Ta2TcN2 in I4/mmm, tetragonal
functional: r²SCAN
total magnetization per formula unit: 0.00 μB

KCaP in F-43m, cubic
functional: r2SCANh
total magnetization per formula unit: 0.00 μB

Ca3WO6 (tricalcium tungstate) in Pc, monoclinic
functional: r2SCAN+U
total magnetization per formula unit: 0.00 μB

LuIrO4 in Cmmm, orthorhombic
functional: r²SCAN
total magnetization per formula unit: 0.00 μB

Ca2YW2O8(AsO4) in I41/a, tetragonal
functional: HSE06
total magnetization per formula unit: 0.00 μB

CuMg(OH)4 in P21/c, monoclinic
functional: r2SCAN+U+rVV10
total magnetization per formula unit: 0.00 μB

La4YTi4N10 in C2/m
functional: r²SCAN
total magnetization per formula unit: 0.00 μB

MgCo4Te2Se3 in P1, triclinic
functional: AM05
remark: another spin order may be lower
total magnetization per formula unit: 1.84 μB

Ga5Ge2 in Aea2, orthorhombic
functional: r²SCAN
total magnetization per formula unit: 0.00 μB

NaLi2ScBr6 in C2, monoclinic
functional: r2SCAN+rVV10
total magnetization per formula unit: 0.00 μB

Al28Ta3O45 in P321, trigonal
functional: r²SCAN
total magnetization per formula unit: 0.00 μB

ZrMnFe in P-3m1, trigonal
functional: r²SCAN
remark: the magnetic order is undecided
total magnetization per formula unit: 3.1 μB

PuRh3B2 in P6/mmm, hexagonal
functional: WC
remark: other calculations of this phase find no net moment
total magnetization per formula unit: 5.38 μB

YGe2OBr3 in P-3m1, trigonal
functional: r²SCAN
total magnetization per formula unit: 0.00 μB

Hf2Rh5In in Pbam, orthorhombic
functional: r²SCAN
total magnetization per formula unit: 0.00 μB

LuWC2 in R-3m, rhombohedral
functional: r²SCAN
total magnetization per formula unit: 0.00 μB

YMg4Al7C8 in P3m1, trigonal
functional: HSE06
total magnetization per formula unit: 0.00 μB

CsBeAlTe2Se in C2221, orthorhombic
functional: r2SCAN+rVV10
total magnetization per formula unit: 0.00 μB

Mn3Ru3In2C2 in P-4m2, tetragonal
functional: PBE
remark: another spin order may be lower
total magnetization per formula unit: 6.21 μB

MgLa2IrO6 in P21/c, monoclinic
functional: HSE06
remark: other calculations of this phase find no net moment
total magnetization per formula unit: 1.0 μB

WNi6Pd in P4/mmm, tetragonal
functional: r²SCAN
total magnetization per formula unit: 0.00 μB

Y6OsTe2 in P-62m, hexagonal
functional: r2SCAN+rVV10
total magnetization per formula unit: 0.00 μB

BaSrPt in F-43m, cubic
functional: r²SCAN
total magnetization per formula unit: 0.00 μB

NiS2O6F2 in P-3, trigonal
functional: r2SCAN+U+rVV10
remark: the magnetic order is undecided
total magnetization per formula unit: 2.00 μB